At the r2SCAN, harmonic level, HfPt4Zn3 (Pmma) shows an upper limit of the r2SCAN phonon spectrum of 217 cm⁻¹, a r2SCAN frequency of the softest cell-doubling mode (imaginary shown as negative) of 24 cm⁻¹, a r2SCAN ratio of the top to the bottom of the first phonon gap (1 if gapless) of 1, a 1D u_rms(Zn) at 0 K (r2SCAN) of 0.0436 Å, a Zn phonon band center from r2SCAN of 151 cm⁻¹ and a r²SCAN average force constant of zinc of 94 N/m.
At the r2SCAN, harmonic level, Sc3NiC4 (Immm) shows an upper limit of the r2SCAN phonon spectrum of 1039 cm⁻¹, a r2SCAN frequency of the softest cell-doubling mode (imaginary shown as negative) of 125 cm⁻¹, a r2SCAN ratio of the top to the bottom of the first phonon gap (1 if gapless) of 1.1 and a volumetric lattice heat capacity C_V/V at 298 K from r2SCAN harmonic phonons of 2.714 MJ/(m³·K).
At the r2SCAN, harmonic level, BaPt (Cmcm) shows an upper limit of the r2SCAN phonon spectrum of 125 cm⁻¹, a r2SCAN frequency of the softest cell-doubling mode (imaginary shown as negative) of 33 cm⁻¹, a r2SCAN ratio of the top to the bottom of the first phonon gap (1 if gapless) of 1, a 1D u_rms(Pt) at 0 K (r2SCAN) of 0.03993 Å, a r²SCAN average force constant of platinum of 48 N/m and a 1D u_rms(Pt) at 298 K (r2SCAN) of 0.123 Å.
At the r2SCAN, harmonic level, NiRu3Al4 (Pmmm) shows an upper limit of the r2SCAN phonon spectrum of 415 cm⁻¹, a r2SCAN frequency of the softest cell-doubling mode (imaginary shown as negative) of 70 cm⁻¹, a r2SCAN ratio of the top to the bottom of the first phonon gap (1 if gapless) of 1.05 and a volumetric lattice heat capacity C_V/V at 298 K from r2SCAN harmonic phonons of 2.821 MJ/(m³·K).